Crystal  Symmetry  Theory  Intrinsic Seebeck coefficient at 900 K [uV/K]
AgF  Pm-3m, No. 221  HSE06 + SOC  -499